First-principles data

r²SCAN shifted to the HSE06 gap with spin–orbit coupling predicts that orthorhombic Y₂Te₃ (yttrium sesquitelluride) (space group Fddd) has a theoretical absorption onset relative to the band gap of 1.03 eV, an absorption threshold for vertical transitions at α = 10 μm⁻¹ of 2.17 eV, an α_direct at λ = 589 nm of 6.4 per μm and a photovoltaic efficiency limit of a 0.5 μm film from direct optical transitions of 9.7 %.
r²SCAN+U shifted to the HSE06 gap gives monoclinic BaCrP₂O₈ (space group C2/m) a theoretical absorption onset relative to the band gap of 0.09 eV, an absorption threshold for vertical transitions at α = 10 μm⁻¹ of 1.98 eV, an α_direct at λ = 589 nm of 9.5 per μm and a photovoltaic efficiency limit of a 0.5 μm film from direct optical transitions of 23.0 %.